Simulation summary

Calculations on YZr2Au (P4mm) with r²SCAN yield a unit cell volume (4 atoms) of 94.60 Å³. Calculations on face-centered cubic ruthenium metal with PBEsol yield a unit cell volume of 53.47 Å³ and a number of atoms in the cell of 4.